Simulation summary

r2SCAN+rVV10 gives orthorhombic YMnInTe₃ in #63 a me* along c of 0.92 m₀, an electron effective mass along b of 1.6 m₀ and an electron mass parallel to the a-axis of 1.9 m₀.